Calculated properties

r2SCAN+rVV10 run on SrH₂S₃ (P2₁) finished: unit cell volume = 218.0 Å³, number of formula units Z = 2
DFT-PBEsol run on Ag₄Lu₃LaO₄ (I4mm) finished: unit cell volume (Z = 2) = 427.5 Å³
DFT-r2SCAN run on MgV4Ru5 (P4/mmm) finished: unit cell volume (10 atoms) = 137.0 Å³
DFT-r2SCAN run on kyanite-type Al2GeO5 (P-1) finished: unit cell volume = 309.8 Å³, number of atoms in the cell = 32
r2SCAN+rVV10 run on Ga₂Zn₃La₃ (Cmcm) finished: unit cell volume (32 atoms) = 745.9 Å³
DFT-r2SCAN run on Hf6AlGaP (P-6) finished: unit cell volume = 173.5 Å³, number of atoms in the cell = 9, volume per atom = 19.28 Å³
r2SCAN+U+rVV10 run on NiTeO3 (Pnma) finished: unit cell volume (Z = 4) = 231.0 Å³, volume per atom = 11.55 Å³
DFT-r2SCAN run on GaNiBaO (P4/nmm) finished: unit cell volume = 142.2 Å³, number of atoms in the cell = 8
DFT-r2SCAN run on Sc₅SiTe₅ (Cm) finished: unit cell volume (Z = 2) = 584.1 Å³, volume per atom = 26.55 Å³
DFT-PBE run on Zn₂Be₃Mg₃S₈ (C2/m) finished: unit cell volume = 560.4 Å³, number of atoms in the cell = 32
SCAN+rVV10 run on Nb2CrMn (Fm-3m) finished: unit cell volume (Z = 4) = 228.2 Å³, volume per atom = 14.26 Å³
vdW-DF-cx run on OsTe₂ (Pa3̄) finished: unit cell volume = 264.0 Å³, number of atoms in the cell = 12, volume per atom = 22.00 Å³